Simulation summary

rutile-type silica / LAK / conventional cell volume 47.12 Å³ / number of atoms in the cell 6 / volume per atom 7.853 Å³
In3BNP3 in Amm2 / PET-OMAD-S (machine-learned potential) / cell volume 303.3 Å³ / number of formula units Z 2
TlSnBr2F in Imm2 / HSE06+D3 / conventional cell volume (10 atoms) 272.7 Å³
CsTiSe2 in C2/c / DFT-PBEsol / conventional cell volume 543.6 Å³ / number of atoms in the cell 16 / volume per atom 33.97 Å³